LiSc(CN2)2 (space group Pbcn) / r2SCAN meta-GGA / cell volume V: 367.7 Å³ / number of atoms in the cell: 32 / volume per atom: 11.49 Å³